- CrV₃O₅F [P1]: r²SCAN+rVV10 total magnetic moment 0.00 μB per formula unit
- SnTa2O5Cl2 [I4/mmm]: r²SCAN+rVV10 total magnetic moment 0.00 μB per formula unit
- LiTmO2 [I41/amd]: HSE06 (remark: 4f moments left out) total magnetic moment 0.00 μB per formula unit
- Tl₂Sn₃O₇ [P-1]: r2SCAN total magnetic moment 0.00 μB per formula unit
- VAu₃ [R-3m]: PBEsol (remark: another spin order may be lower) total magnetic moment 3.40 μB per formula unit
- YBiGaSbO7 [Imma]: r2SCAN total magnetic moment 0.00 μB per formula unit
- RuCoNi [I4mm]: LDA (remark: another spin order may be lower) total magnetic moment 1.12 μB per formula unit
- TiFe₃Al₂ [P4/mmm]: HSE06 (remark: another spin order may be lower) total magnetic moment 2.41 μB per formula unit
- Fe₂Bi₂O₇ [C2/m]: rMS-RPBEl (remark: another spin order may be lower) total magnetic moment 6.00 μB per formula unit
- K₃Ca₂UO₆ [C2/m]: r²SCAN+U total magnetic moment 1.00 μB per formula unit
- VSnTe₄ [P2/m]: r2SCAN total magnetic moment 0.00 μB per formula unit
- CeCoGe₂ [Cmcm]: r2SCAN total magnetic moment 0.00 μB per formula unit